Calculated properties

Q: What does r²SCAN+rVV10 give for P63/mcm Nb5N6(10-10) on I4/mmm TiAl3(112)?
A: The interface separation energy is 3.29 J/m², the minimum distance across the interface d_min is 2.03 Å and the ΔΦ (Nb5N6 relative to TiAl3) is -0.64 eV.

Task: estimate the r²SCAN+rVV10 result for Pmmn Ag3Sn(001) on R-3m SrSn2As2(0001).
Answer: interface separation energy 0.66 J/m², minimum distance across the interface d_min 2.86 Å and ΔΦ (Ag3Sn relative to SrSn2As2) 0.71 eV

Task: estimate the r²SCANh result for V16NiAg8Ca3O48 (P4, #75).
Answer: mean atomic volume 14.0 Å³ per atom

Q: What does r2SCAN meta-GGA give for TiTaP3O12 (R3c, #161)?
A: The position of the strongest Raman peak is 1003 1/cm, the percentage of the total Raman spectral area in the strongest line is 17, the Raman efficiency of the strongest peak is 130 ×10⁻⁹ per cm per sr, the combined scattering efficiency of all Raman-active modes is 770 ×10⁻⁹ per cm per sr and the isotropic average of the electronic dielectric tensor is 3.33.

Q: What does r²SCAN+U give for the (010) surface of Y2FeCrO6 (P21/c)?
A: The surface formation energy is 1.65 J/m².

Q: What does HSE06 hybrid DFT give for ZnAuZr2 (Pmm2, #25)?
A: The calculated VBM–CBM gap is 0.00 eV.

Task: estimate the r2SCAN meta-GGA result for SnZn2Rh4Zr (P4/mmm, #123).
Answer: per-atom electron population of the occupied Zr(4d) states 3.0, Zr 4d-band center vs. EF (occupied states) -3.35 eV, per-atom electron population of the occupied Rh(4d) states 8.6, Rh 4d-band center vs. EF (occupied states) -2.90 eV, per-atom electron population of the occupied Zn(3d) states 10 and Zn 3d-band center vs. EF (occupied states) -7.51 eV

Q: What does r²SCAN+U give for CoCuYBaO5 (P4mm, #99)?
A: The bulk modulus divided by modulus of rigidity is 1.98, the longitudinal wave speed cL is 5.81 km/s, the shear-wave speed cs is 3.19 km/s, the average sound speed v_avg is 3.56 km/s, the ΘD is 455 K and the minimum lattice thermal conductivity κ_min is 1.2 W/(m·K).